Simulation summary

GaAl$_{2}$P$_{2}$Sb (P3m1, No. 156) by DFT-LDA => modulus of rigidity (Hill average) 37.93 GPa, polycrystalline Young's modulus (Hill) 96.90 GPa, second-order elastic constant C$_{11}$ 125.5 GPa, second-order elastic constant C$_{12}$ 46.84 GPa, second-order elastic constant C$_{13}$ 39.35 GPa, second-order elastic constant C$_{33}$ 151.7 GPa
rock-salt RbCl (Fm-3m) by PBE+D3(BJ) => modulus of rigidity (Hill average) 8.44 GPa, polycrystalline Young's modulus (Hill) 21.62 GPa, second-order elastic constant C$_{11}$ 40.29 GPa, second-order elastic constant C$_{12}$ 4.59 GPa, second-order elastic constant C$_{44}$ 4.84 GPa; vs experiment: shear modulus 7.5 GPa (cubic, 293 K, polycrystalline average calculated from single-crystal elastic data), Young's modulus 21 GPa (cubic, polycrystal, 293 K), C11 36.1 GPa (cubic, 298 K), C12 6.12 GPa (cubic, single crystal, 300 K), C44 4.93 GPa (NaCl type, single crystal, 4.2 K)
Ti$_{2}$RuAl (P3m1, No. 156) by PET-MAD-S 1.6 (machine-learned potential) => modulus of rigidity (Hill average) 52.23 GPa, polycrystalline Young's modulus (Hill) 137.5 GPa, second-order elastic constant C$_{11}$ 196.2 GPa, second-order elastic constant C$_{12}$ 91.39 GPa, second-order elastic constant C$_{13}$ 73.32 GPa, second-order elastic constant C$_{33}$ 258.7 GPa
Sr$_{2}$TiCrO$_{6}$ (P4/mmm, No. 123) by PET-OMat-S (machine-learned potential) => modulus of rigidity (Hill average) 92.42 GPa, polycrystalline Young's modulus (Hill) 231.8 GPa, second-order elastic constant C$_{11}$ 262.7 GPa, second-order elastic constant C$_{12}$ 111.8 GPa, second-order elastic constant C$_{13}$ 106.8 GPa, second-order elastic constant C$_{33}$ 238.4 GPa